DFT results

At the rVV10 level, IF3 (Cmc21) (remark: doubtful: the cell's symmetry or starting geometry may have kept it from a lower structure) shows a first-shell F bond distance (max.) of 2.268 Å.